First-principles data

1. OsO₄ (C2/c, #15): revPBE+D3 volume of the conventional unit cell 337.6 Å³, number of atoms in the cell 20
2. LaCu3Te3 (R-3): r²SCAN+rVV10 volume of the conventional unit cell (hexagonal axes) 1047 Å³, number of atoms in the cell 42
3. AgLiP₂ (C2/m, #12): r²SCAN-L volume of the conventional unit cell (Z = 2) 151.9 Å³, volume per atom 18.99 Å³
4. HoMnO3 (P63cm): DFT (PBE) volume of the conventional unit cell 372.6 Å³, number of atoms in the cell 30
5. Hg₈Na (I4/mmm, #139): r2SCAN meta-GGA volume of the conventional unit cell (Z = 2) 469.3 Å³, volume per atom 26.07 Å³
6. RhMn₄Hf₅ (P4/mmm, #123): r2SCAN meta-GGA volume of the conventional unit cell (Z = 1) 165.5 Å³, volume per atom 16.55 Å³
7. Ca4Ni (Pm-3m): HSE06 hybrid DFT volume of the conventional unit cell (5 atoms) 177.0 Å³, volume per atom 35.39 Å³
8. SnCdS2 (P4/mmm): r²SCAN+rVV10 volume of the conventional unit cell (4 atoms) 87.65 Å³, volume per atom 21.91 Å³
9. NiSi₂ (Fm3̄m, #225): DFT-LDA volume of the conventional unit cell 153.4 Å³, number of formula units Z 4
10. PdCoFe₆ (Amm2, #38): DFT (PBEsol) volume of the conventional unit cell (Z = 2) 187.4 Å³
11. CuGaO2 (P4mm): DFT-LDA volume of the conventional unit cell 46.27 Å³, number of atoms in the cell 4, volume per atom 11.57 Å³
12. K₃SbS₄ (I4̄3m, #217): r2SCAN meta-GGA volume of the conventional unit cell 465.4 Å³, number of atoms in the cell 16
13. A15 Mo3Si (Pm-3n): DFT (PBE) volume of the conventional unit cell (8 atoms) 118.0 Å³
14. PbMg12Cd3Te16 (I-43m): HSEsol volume of the conventional unit cell 2173 Å³, number of atoms in the cell 64
15. SnGeO4 (Pnc2): SevenNet-0 (machine-learned potential) volume of the conventional unit cell (12 atoms) 131.5 Å³
16. Pd₃Fe₈Mn (Pmmm, #47): SevenNet-0 (machine-learned potential) volume of the conventional unit cell 155.2 Å³, number of atoms in the cell 12